[PET-OMAD-S (machine-learned potential)] LaRu₂Ga₂ in #139 (remark: doubtful: it relaxed to a cell whose proportions differ from the given one's by over 8%): unit-cell volume (10 atoms) = 183.1 Å³